Simulation summary

With MACE-MPA-0 (machine-learned potential), we obtain for tetragonal SiZrTa2O8 in P-4m2, tetragonal a unit cell volume (12 atoms) of 128.5 Å³.
With DFT (PBEsol), we obtain for monoclinic In2Cu3 in C2/m, monoclinic a conventional cell volume (20 atoms) of 315.4 Å³.
Calculations on trigonal Bi2ScBa3O9 in P-3m1, trigonal with DFT (r2SCAN) yield a unit cell volume of 231.9 Å³, a number of atoms in the cell of 15 and a volume per atom of 15.46 Å³.
Calculations on tetragonal VTlBa2O6 in I4/m, tetragonal with r2SCAN0+SOC (remark: doubtful) yield a unit cell volume of 271.6 Å³, a number of atoms in the cell of 20 and a volume per atom of 13.58 Å³.
With r2SCAN+D3(BJ), we obtain for YSc4N5 in C2/m a unit cell volume (20 atoms) of 238.3 Å³ and a volume per atom of 11.92 Å³.
With SevenNet-l3i5+D3(BJ) (machine-learned potential), we obtain for rhombohedral Sr2CsO6I in R-3, rhombohedral a volume of the conventional unit cell (hexagonal axes) of 534.5 Å³ and a number of atoms in the cell of 30.
With WC, we obtain for Nb3Co in Pm-3n a unit cell volume of 126.7 Å³ and a number of formula units Z of 2.
Calculations on beta-BiKSe2 with PBE0 yield a conventional cell volume (hexagonal axes) of 365.4 Å³ and a number of atoms in the cell of 12.
With r2SCAN+rVV10, we obtain for TiMnIrZn in F-43m a unit cell volume of 227.0 Å³ and a number of atoms in the cell of 16.
Calculations on cubic TcTi in Pm-3m, cubic with DFT (r2SCAN) yield a cell volume (Z = 1) of 29.52 Å³.
Calculations on trigonal Al9Cu4Rh2 in P-3m1, trigonal with DFT (r2SCAN) yield a unit cell volume (Z = 1) of 223.2 Å³.
With r2SCAN+D3(BJ)-ATM, we obtain for cubic SnCs2I6 in Fm-3m, cubic a unit cell volume (Z = 4) of 1604 Å³.
With DFT (r2SCAN), we obtain for orthorhombic Nb2TaN3 in Immm, orthorhombic a unit cell volume of 129.1 Å³ and a number of atoms in the cell of 12.
Calculations on trigonal Zn3SrBa3Br14 in P31m, trigonal with DFT (PBEsol) yield a volume of the unit cell (Z = 1) of 615.5 Å³ and a volume per atom of 29.31 Å³.
With DFT (r2SCAN), we obtain for Hg4ZnSe2Te3 in R3m a unit cell volume (hexagonal axes) of 952.2 Å³ and a number of formula units Z of 3.
With r2SCANh, we obtain for rhombohedral SnBe6Zn6CuS14 in R3, rhombohedral a cell volume V (hexagonal axes) of 2970 Å³ and a number of formula units Z of 6.
With rVV10, we obtain for NbWMoTe6 in Cm a volume of the conventional unit cell of 483.8 Å³ and a number of formula units Z of 2.
With MACE-MPA-0 (machine-learned potential), we obtain for BaSiO3 in P212121 a unit cell volume (Z = 4) of 336.4 Å³.
With PBE0-1/3, we obtain for trigonal Ga4P3Sb in P3m1, trigonal a conventional cell volume of 177.0 Å³ and a number of atoms in the cell of 8.
Calculations on triclinic C20H34N4O8 in P-1, triclinic with r2SCAN+rVV10 yield a conventional cell volume (66 atoms) of 524.0 Å³.
With DFT (PBEsol), we obtain for tetragonal CoRhMo2 in P4/mmm, tetragonal a cell volume V (4 atoms) of 53.57 Å³.
Calculations on monoclinic Sn3Ge4Se7 in C2/m, monoclinic with PET-OMat-S (machine-learned potential) yield a cell volume V (Z = 2) of 698.6 Å³ and a volume per atom of 24.95 Å³.
Calculations on tetragonal Cd2MgTe3 in I-4m2, tetragonal with DFT (r2SCAN) yield a unit-cell volume of 416.7 Å³ and a number of atoms in the cell of 12.
Calculations on cubic InTa in P2_13, cubic with TM yield a cell volume V of 157.5 Å³, a number of formula units Z of 4 and a volume per atom of 19.69 Å³.